{"compound": "CaIrGe", "space_group": "P4/nmm, tetragonal", "method": "r²SCAN", "interband part of Im ε(ω) at a photon energy of 3 eV": 7.8, "interband part of Im ε(ω) at a photon energy of 5 eV": 7.1}
{"compound": "PaIrPd2", "space_group": "P4/mmm", "method": "r²SCAN", "interband part of Im ε(ω) at a photon energy of 0.5 eV": 18, "interband part of Im ε(ω) at a photon energy of 0.75 eV": 18, "interband part of Im ε(ω) at a photon energy of 1 eV": 19, "interband part of Im ε(ω) at a photon energy of 1.25 eV": 25, "interband part of Im ε(ω) at a photon energy of 1.5 eV": 23, "interband part of Im ε(ω) at a photon energy of 2 eV": 25}
{"compound": "Mg2ZrCu9", "space_group": "R-3m, rhombohedral", "method": "r²SCAN", "interband part of Im ε(ω) at a photon energy of 0.5 eV": 174, "interband part of Im ε(ω) at a photon energy of 0.75 eV": 79, "interband part of Im ε(ω) at a photon energy of 1 eV": 42, "interband part of Im ε(ω) at a photon energy of 1.25 eV": 30, "interband part of Im ε(ω) at a photon energy of 1.5 eV": 20, "interband part of Im ε(ω) at a photon energy of 2 eV": 14}
{"compound": "PdPt15Cu4", "space_group": "P4/mmm, tetragonal", "method": "r²SCAN", "interband part of Im ε(ω) at a photon energy of 0.5 eV": 152, "interband part of Im ε(ω) at a photon energy of 0.75 eV": 100, "interband part of Im ε(ω) at a photon energy of 1 eV": 57, "interband part of Im ε(ω) at a photon energy of 1.25 eV": 36, "interband part of Im ε(ω) at a photon energy of 1.5 eV": 29, "interband part of Im ε(ω) at a photon energy of 2 eV": 21}
{"compound": "FeCo2", "space_group": "P4/mmm", "method": "r²SCAN", "interband part of Im ε(ω) at a photon energy of 3 eV": 20, "interband part of Im ε(ω) at a photon energy of 5 eV": 4.5}
{"compound": "CoRh4ZnGa2", "space_group": "P4/mmm", "method": "r²SCAN", "interband part of Im ε(ω) at a photon energy of 3 eV": 15, "interband part of Im ε(ω) at a photon energy of 5 eV": 5.5}
{"compound": "Sr4Ag2Zn", "space_group": "R-3m", "method": "r²SCAN", "interband part of Im ε(ω) at a photon energy of 0.5 eV": 63, "interband part of Im ε(ω) at a photon energy of 0.75 eV": 58, "interband part of Im ε(ω) at a photon energy of 1 eV": 28, "interband part of Im ε(ω) at a photon energy of 1.25 eV": 17, "interband part of Im ε(ω) at a photon energy of 1.5 eV": 12, "interband part of Im ε(ω) at a photon energy of 2 eV": 4.3}
{"compound": "HfIn", "space_group": "P4/mmm, tetragonal", "method": "r²SCAN", "interband part of Im ε(ω) at a photon energy of 0.5 eV": 23, "interband part of Im ε(ω) at a photon energy of 0.75 eV": 18, "interband part of Im ε(ω) at a photon energy of 1 eV": 11, "interband part of Im ε(ω) at a photon energy of 1.25 eV": 12, "interband part of Im ε(ω) at a photon energy of 1.5 eV": 17, "interband part of Im ε(ω) at a photon energy of 2 eV": 18}
{"compound": "Ca2Ir4GaGe3", "space_group": "P-4m2, tetragonal", "method": "r²SCAN", "interband part of Im ε(ω) at a photon energy of 3 eV": 10, "interband part of Im ε(ω) at a photon energy of 5 eV": 5.9}
{"compound": "MgHf2ZrIr4", "space_group": "R-3m, rhombohedral", "method": "r²SCAN", "interband part of Im ε(ω) at a photon energy of 0.5 eV": 48, "interband part of Im ε(ω) at a photon energy of 0.75 eV": 25, "interband part of Im ε(ω) at a photon energy of 1 eV": 19, "interband part of Im ε(ω) at a photon energy of 1.25 eV": 18, "interband part of Im ε(ω) at a photon energy of 1.5 eV": 19, "interband part of Im ε(ω) at a photon energy of 2 eV": 13}
{"compound": "Hf3NiGa2Al3", "space_group": "P-62m", "method": "r²SCAN", "interband part of Im ε(ω) at a photon energy of 3 eV": 16, "interband part of Im ε(ω) at a photon energy of 5 eV": 11}
{"compound": "Ca2AuGe", "space_group": "P4/mmm, tetragonal", "method": "r²SCAN", "interband part of Im ε(ω) at a photon energy of 0.5 eV": 19, "interband part of Im ε(ω) at a photon energy of 0.75 eV": 40, "interband part of Im ε(ω) at a photon energy of 1 eV": 53, "interband part of Im ε(ω) at a photon energy of 1.25 eV": 35, "interband part of Im ε(ω) at a photon energy of 1.5 eV": 23, "interband part of Im ε(ω) at a photon energy of 2 eV": 8.4}
{"compound": "I", "space_group": "Immm, orthorhombic", "method": "r²SCAN+rVV10", "interband part of Im ε(ω) at a photon energy of 3 eV": 0.04, "interband part of Im ε(ω) at a photon energy of 5 eV": 0.01}
{"compound": "BaCu2S3", "space_group": "Immm, orthorhombic", "method": "r²SCAN", "interband part of Im ε(ω) at a photon energy of 3 eV": 1.8, "interband part of Im ε(ω) at a photon energy of 5 eV": 7.0}
{"compound": "SrPdZn2Sn", "space_group": "Imm2, orthorhombic", "method": "r²SCAN", "interband part of Im ε(ω) at a photon energy of 3 eV": 7.0, "interband part of Im ε(ω) at a photon energy of 5 eV": 5.6}
{"compound": "Nb2WSeS5", "space_group": "Cm, monoclinic", "method": "r²SCAN+rVV10", "interband part of Im ε(ω) at a photon energy of 0.5 eV": 9.9, "interband part of Im ε(ω) at a photon energy of 0.75 eV": 7.5, "interband part of Im ε(ω) at a photon energy of 1 eV": 1.3, "interband part of Im ε(ω) at a photon energy of 1.25 eV": 0.64, "interband part of Im ε(ω) at a photon energy of 1.5 eV": 0.58, "interband part of Im ε(ω) at a photon energy of 2 eV": 0.94}